{"compound": "Ga4Al2P3Sb3", "space_group": "Cm, no. 8", "system": "In incorporated on the Al sublattice (next to 2 P and 2 Sb), 1 out of 6", "method": "HSE06 hybrid DFT", "remark": "doubtful: it includes the strain energy of another functional's geometry", "substitution energy [eV]": 0.37}